Simulation summary

Q: What does r²SCAN give for ScCuAl4Ge2 [R-3m]?
A: The unit-cell volume (hexagonal axes, Z = 3) is 427.8 Å³.

Q: What does GGA-PBEsol give for chalcopyrite zinc germanium arsenide [I-42d]?
A: The cell volume V (Z = 4) is 358.9 Å³ and the volume per atom is 22.43 Å³.

Q: What does r2SCAN+D4 give for AsIO2F4 [C2]?
A: The volume of the unit cell (Z = 2) is 230.6 Å³.

Task: estimate the r²SCAN result for In6Ga [P4/mmm].
Answer: cell volume V 181.4 Å³, number of formula units Z 1 and volume per atom 25.91 Å³

Task: estimate the HSE result for CuSnAsTe [R3m].
Answer: cell volume (hexagonal axes) 327.0 Å³ and number of formula units Z 3

Q: What does r2SCAN+U give for AgMoF8 [P63]?
A: The unit cell volume (Z = 2) is 345.4 Å³.

Task: estimate the r2SCAN+rVV10 result for SrPb4Te5 [I4/m].
Answer: unit cell volume (Z = 2) 699.6 Å³ and volume per atom 34.98 Å³

Q: What does r²SCAN give for Co3In6Te [I4/mmm]?
A: The unit cell volume (40 atoms) is 798.8 Å³ and the volume per atom is 19.97 Å³.